crystal	space group	case	functional	remark	result
cubic yttrium oxide	Ia3̄	Ca-on-Y substitution (CaY)	HSE06	the host may rearrange around Ca_Y(+1)	total magnetic moment in charge state +1 2 μ_B
β-gallium oxide	-	Al–Fe defect pair (AlGa–FeGa)	HSE06	another spin is within 0.1 eV	total magnetic moment in charge state +1 4 μ_B
ZnTe	F-43m	N on Te's site next to P on Te's site	HSE06	the host may rearrange around N_Te–P_Te(+2); another spin is within 0.1 eV	total magnetic moment in charge state +2 2 μ_B
diamond cubic silicon	Fd3̄m	Au–C defect pair (Au_Si–Cᵢ)	HSE06	Au_Si–C_i(-1) can rearrange into a lower defect; Au_Si–C_i can rearrange into a lower defect; another spin is within 0.1 eV	total magnetic moment in charge state -1 0 μ_B
beta-silicon nitride	-	B–B defect pair (BSi–BSi)	HSE06	the host may rearrange around B_Si–B_Si(+1)	total magnetic moment in charge state +1 1 μ_B
wurtzite GaN	P63mc	Si on Ga's site next to Zn on Ga's site	HSE06	-	total magnetic moment in charge state 0 0 μ_B
m-hafnium oxide	-	vacancy–vacancy defect pair (VHf–VO)	HSE06	-	total magnetic moment in charge state -2 0 μ_B; total magnetic moment in charge state -3 1 μ_B
4H-SiC	P63mc	Al on Si's site next to vanadium (V, which isn't a vacancy) on Si's site	HSE06	-	total magnetic moment in charge state 0 0 μ_B; total magnetic moment in charge state -1 1 μ_B; total magnetic moment in charge state -2 2 μ_B